Co2ZnGe in Cmmm by PBEsol+DMFT -> Sommerfeld coefficient γ 7.936 mJ/(mol K²)
Y3Rh2Ag in P4/mmm by PBEsol+DMFT -> Sommerfeld coefficient γ 7.890 mJ/(mol K²)